Calculated properties

r2SCAN run on NiPt4Zn3 [I4/mmm] finished: unit cell volume = 222.2 Å³, number of atoms in the cell = 16
r2SCAN run on Sr2Mn2OSe2F2 [I4/mmm] finished: unit cell volume (18 atoms) = 323.3 Å³